LDA gives Ca2BiBr in R-3m, #166 a lowest optical phonon at the zone centre (negative if imaginary) of 52.20 cm⁻¹.